formula	symmetry	case	functional	remark	result
CaRhGeSi2	I4mm	-	BLYP	-	density of states within about 0.2 eV of the Fermi energy 0.400 states/eV per atom
Mo2AuC	P6_3/mmc	using the Nb2AuC cell parameters	r2SCAN meta-GGA	-	density of states within about 0.2 eV of the Fermi energy 0.670 states/eV per atom
Cr2MoVN4	P-6m2	-0.75% biaxial strain in the (0001) plane	DFT (PBEsol)	-	density of states within about 0.2 eV of the Fermi energy 0.491 states/eV per atom; strain energy Es 2.335 meV/atom; mean in-plane stress (negative in compression) -5.660 GPa
CrNi5	F-43m	-	rMS-RPBEl	not the ground state	density of states within about 0.2 eV of the Fermi energy 1.663 states/eV per atom; spin polarization around the Fermi energy -6.95 %; maximum site-projected spin moment 3.255 Bohr magnetons
dinickel boride (Ni2B)	P6_3/mmc	-	AM05	-	density of states within about 0.2 eV of the Fermi energy 0.621 states/eV per atom
La3CoO	Pm-3m	-	MVS	-	density of states within about 0.2 eV of the Fermi energy 1.144 states/eV per atom; spin polarization around the Fermi energy -6.04 %; maximum site-projected spin moment 2.237 Bohr magnetons
GdPdSb	-	slab cut parallel to the (10-10) plane, with a thickness of about 8 Å	DFT (PBEsol)	-	density of states within about 0.2 eV of the Fermi energy 0.261 states/eV per atom; spin polarization around the Fermi energy 39.40 %; maximum site-projected spin moment 6.965 Bohr magnetons
LaCdGa	P6_3/mmc	-	r2SCAN meta-GGA	-	density of states within about 0.2 eV of the Fermi energy 0.537 states/eV per atom
VNbWRu3	P4mm	using the TaNbWRu3 cell parameters	DFT (PBEsol)	-	density of states within about 0.2 eV of the Fermi energy 0.977 states/eV per atom
NaO3	P21	-	DFT (PBEsol)	-	density of states within about 0.2 eV of the Fermi energy 1.157 states/eV per atom
CoPd5	R32	-	rSCAN	-	density of states within about 0.2 eV of the Fermi energy 1.111 states/eV per atom; spin polarization around the Fermi energy -73.18 %; maximum site-projected spin moment 2.389 Bohr magnetons
Pd3In2Sb	Cmcm	(100) surface, 12.2 Å film	HSE06 hybrid DFT	-	density of states within about 0.2 eV of the Fermi energy 0.409 states/eV per atom
CoPt5	P-62m	-	DFT (PBEsol)	-	density of states within about 0.2 eV of the Fermi energy 1.418 states/eV per atom; spin polarization around the Fermi energy -39.21 %; VRH shear modulus G 73.68 GPa; Hill-averaged Young's modulus 202.6 GPa; elastic modulus C11 403.1 GPa; elastic modulus C12 200.0 GPa
Ti2Pt2In	P4/mbm	-	OFR2	-	density of states within about 0.2 eV of the Fermi energy 0.705 states/eV per atom
Ba4As	Pm-3m	-	DFT-LDA	-	density of states within about 0.2 eV of the Fermi energy 1.433 states/eV per atom
Rh4Cu2In2BC	I4/mmm	+4.5% [110]/[001] shear strain	mBEEF	-	density of states within about 0.2 eV of the Fermi energy 0.298 states/eV per atom